First-principles data

Calculations on SnCu3 (space group #194) with r2SCAN yield an entropy of lattice vibrations at 50 K of 18.4 J/(mol K), an entropy of lattice vibrations at 100 K of 57.6 J/(mol K), an entropy of lattice vibrations at 200 K of 116.0 J/(mol K), an entropy of lattice vibrations at 298 K of 153.6 J/(mol K), an entropy of lattice vibrations at 600 K of 222.0 J/(mol K) and an entropy of lattice vibrations at 1000 K of 272.4 J/(mol K).
Calculations on LaAgMo2O8 (space group I-4) with r2SCAN yield an entropy of lattice vibrations at 50 K of 32 J/(mol K), an entropy of lattice vibrations at 100 K of 95 J/(mol K), an entropy of lattice vibrations at 200 K of 206 J/(mol K), an entropy of lattice vibrations at 298 K of 290 J/(mol K), an entropy of lattice vibrations at 600 K of 469 J/(mol K) and an entropy of lattice vibrations at 1000 K of 614 J/(mol K).
With r2SCAN, we obtain for Na3WO4F (space group Pnma) an entropy of lattice vibrations at 50 K of 23.4 J/(mol K), an entropy of lattice vibrations at 100 K of 72.0 J/(mol K), an entropy of lattice vibrations at 200 K of 162.0 J/(mol K), an entropy of lattice vibrations at 298 K of 230.4 J/(mol K), an entropy of lattice vibrations at 600 K of 368.1 J/(mol K) and an entropy of lattice vibrations at 1000 K of 477.9 J/(mol K).
With r2SCAN+rVV10, we obtain for AlGaCl4 (space group #52) an entropy of lattice vibrations at 50 K of 46.8 J/(mol K), an entropy of lattice vibrations at 100 K of 104.4 J/(mol K), an entropy of lattice vibrations at 200 K of 182.4 J/(mol K), an entropy of lattice vibrations at 298 K of 235.2 J/(mol K), an entropy of lattice vibrations at 600 K of 334.2 J/(mol K) and an entropy of lattice vibrations at 1000 K of 409.8 J/(mol K).
With r2SCAN+rVV10, we obtain for In2BiTe4 (space group #126) an entropy of lattice vibrations at 50 K of 74.9 J/(mol K), an entropy of lattice vibrations at 100 K of 161.0 J/(mol K), an entropy of lattice vibrations at 200 K of 270.2 J/(mol K), an entropy of lattice vibrations at 298 K of 337.4 J/(mol K), an entropy of lattice vibrations at 600 K of 457.8 J/(mol K) and an entropy of lattice vibrations at 1000 K of 546.7 J/(mol K).
Calculations on CoTeO3 (space group #62) with r2SCAN+U yield an entropy of lattice vibrations at 50 K of 7.0 J/(mol K), an entropy of lattice vibrations at 100 K of 28.0 J/(mol K), an entropy of lattice vibrations at 200 K of 72.5 J/(mol K), an entropy of lattice vibrations at 298 K of 109.5 J/(mol K), an entropy of lattice vibrations at 600 K of 186.5 J/(mol K) and an entropy of lattice vibrations at 1000 K of 247.5 J/(mol K).
With r2SCAN+U, we obtain for PbSb2O6-type MnSb2O6 an entropy of lattice vibrations at 50 K of 9.9 J/(mol K), an entropy of lattice vibrations at 100 K of 37.8 J/(mol K), an entropy of lattice vibrations at 200 K of 102.6 J/(mol K), an entropy of lattice vibrations at 298 K of 161.1 J/(mol K), an entropy of lattice vibrations at 600 K of 292.5 J/(mol K) and an entropy of lattice vibrations at 1000 K of 400.5 J/(mol K).
Calculations on RuMgBiO6 (space group #163) with r2SCAN yield an entropy of lattice vibrations at 50 K of 12.6 J/(mol K), an entropy of lattice vibrations at 100 K of 40.5 J/(mol K), an entropy of lattice vibrations at 200 K of 108.0 J/(mol K), an entropy of lattice vibrations at 298 K of 169.2 J/(mol K), an entropy of lattice vibrations at 600 K of 304.2 J/(mol K) and an entropy of lattice vibrations at 1000 K of 414.0 J/(mol K).